Calculated properties

According to r2SCAN+rVV10, Sb-121 Mossbauer data on monoclinic Sr3Au4Sb2 (space group #12) has a Sb isomer shift relative to InSb of 1.05 mm/s, an electric quadrupole interaction parameter eQV_zz for antimony of 9.03 mm/s, a Sb-site V_zz of -20.6 ×10²¹ V/m² and a Sb quadrupolar asymmetry parameter η_Q of 0.34.
According to r2SCAN+rVV10, Sb-121 Mossbauer data on monoclinic CaSb2F12 (space group #5) has a Sb isomer shift relative to InSb of 9.82 mm/s, an electric quadrupole interaction parameter eQV_zz for antimony of -2.34 mm/s, a Sb-site V_zz of 5.35 ×10²¹ V/m² and a Sb quadrupolar asymmetry parameter η_Q of 0.25.
According to r2SCAN meta-GGA, Sb-121 Mossbauer data on tetragonal HgSbF6 (space group #132) has a Sb isomer shift relative to InSb of 9.30 mm/s, an electric quadrupole interaction parameter eQV_zz for antimony of -0.55 mm/s, a Sb-site V_zz of 1.26 ×10²¹ V/m² and a Sb quadrupolar asymmetry parameter η_Q of 0.15.
At the r2SCAN meta-GGA level, Sb-121 Mossbauer data on tetragonal La2Pd2Sb (space group #127) shows a Sb isomer shift relative to InSb of 0.88 mm/s, an electric quadrupole interaction parameter eQV_zz for antimony of 9.50 mm/s, a Sb-site V_zz of -21.7 ×10²¹ V/m² and a Sb quadrupolar asymmetry parameter η_Q of 0.00.
At the r2SCAN meta-GGA level, the 121Sb Mössbauer spectrum of Sc3Sb2O2 (space group C2/m) shows a Sb isomer shift relative to InSb of -0.01 mm/s, an electric quadrupole interaction parameter eQV_zz for antimony of -11.95 mm/s, a Sb-site V_zz of 27.3 ×10²¹ V/m² and a Sb quadrupolar asymmetry parameter η_Q of 0.48.
According to r2SCAN meta-GGA, the 121Sb Mössbauer spectrum of RhSb (space group Pnma) has a Sb isomer shift relative to InSb of 0.92 mm/s, an electric quadrupole interaction parameter eQV_zz for antimony of -5.88 mm/s, a Sb-site V_zz of 13.4 ×10²¹ V/m² and a Sb quadrupolar asymmetry parameter η_Q of 0.73.
At the r2SCAN+rVV10 level, Sb-121 Mossbauer data on monoclinic Rb2TlSb (space group #11) shows a Sb isomer shift relative to InSb of 0.13 mm/s, an electric quadrupole interaction parameter eQV_zz for antimony of -3.72 mm/s, a Sb-site V_zz of 8.48 ×10²¹ V/m² and a Sb quadrupolar asymmetry parameter η_Q of 0.32.
At the r2SCAN meta-GGA level, Sb-121 Mossbauer data on hexagonal Nb4GeC2Sb (space group #187) shows a Sb isomer shift relative to InSb of 0.58 mm/s, an electric quadrupole interaction parameter eQV_zz for antimony of 7.06 mm/s, a Sb-site V_zz of -16.1 ×10²¹ V/m² and a Sb quadrupolar asymmetry parameter η_Q of 0.00.
At the r2SCAN+rVV10 level, Sb-121 Mossbauer data on monoclinic La3GaSb (space group #11) shows a Sb isomer shift relative to InSb of 1.27 mm/s, an electric quadrupole interaction parameter eQV_zz for antimony of 1.29 mm/s, a Sb-site V_zz of -2.94 ×10²¹ V/m² and a Sb quadrupolar asymmetry parameter η_Q of 0.93.
According to r2SCAN+rVV10, the 121Sb Mössbauer spectrum of Sr4SbTe2Br (space group I4/mmm) has a Sb isomer shift relative to InSb of 1.52 mm/s, an electric quadrupole interaction parameter eQV_zz for antimony of 2.36 mm/s, a Sb-site V_zz of -5.38 ×10²¹ V/m² and a Sb quadrupolar asymmetry parameter η_Q of 0.00.
At the r2SCAN meta-GGA level, the 121Sb Mössbauer spectrum of V12Al3Sb (space group Pmmm) shows a Sb isomer shift relative to InSb of 3.27 mm/s, an electric quadrupole interaction parameter eQV_zz for antimony of -0.90 mm/s, a Sb-site V_zz of 2.05 ×10²¹ V/m² and a Sb quadrupolar asymmetry parameter η_Q of 0.71.
At the r2SCAN+rVV10 level, Sb-121 Mossbauer data on monoclinic La6SbAs3Se2 (space group #12) shows a Sb isomer shift relative to InSb of 1.07 mm/s, an electric quadrupole interaction parameter eQV_zz for antimony of 0.72 mm/s, a Sb-site V_zz of -1.64 ×10²¹ V/m² and a Sb quadrupolar asymmetry parameter η_Q of 0.05.
At the r2SCAN meta-GGA level, Sb-121 Mossbauer data on tetragonal Sr3FeSbO7 (space group #107) shows a Sb isomer shift relative to InSb of 8.25 mm/s, an electric quadrupole interaction parameter eQV_zz for antimony of 8.21 mm/s, a Sb-site V_zz of -18.7 ×10²¹ V/m² and a Sb quadrupolar asymmetry parameter η_Q of 0.00.
According to r2SCAN meta-GGA, the 121Sb Mössbauer spectrum of Zn3Sb2 (space group P-421m) has a Sb isomer shift relative to InSb of 0.46 mm/s, an electric quadrupole interaction parameter eQV_zz for antimony of 1.64 mm/s, a Sb-site V_zz of -3.73 ×10²¹ V/m² and a Sb quadrupolar asymmetry parameter η_Q of 0.58.
According to r2SCAN+rVV10, the 121Sb Mössbauer spectrum of NaSbBr4 (space group C2/c) has a Sb isomer shift relative to InSb of -8.52 mm/s, an electric quadrupole interaction parameter eQV_zz for antimony of -5.22 mm/s, a Sb-site V_zz of 11.9 ×10²¹ V/m² and a Sb quadrupolar asymmetry parameter η_Q of 0.94.
According to r2SCAN meta-GGA, Sb-121 Mossbauer data on monoclinic EuSbO4 (space group #14) has a Sb isomer shift relative to InSb of 8.13 mm/s, an electric quadrupole interaction parameter eQV_zz for antimony of -2.50 mm/s, a Sb-site V_zz of 5.69 ×10²¹ V/m² and a Sb quadrupolar asymmetry parameter η_Q of 0.17.